First-principles data

* K2NiF4-type Ba$_{2}$PbO$_{4}$: phonons at Γ and the response to a field (r2SCAN) low-frequency dielectric constant used as input to AMSET 26.6, effective polar optical phonon energy ħω_po 44 meV
* SrGa4Se7 (Pmn21): phonons at Γ and the response to a field (r2SCAN+rVV10) low-frequency dielectric constant used as input to AMSET 12.7, effective polar optical phonon energy ħω_po 17 meV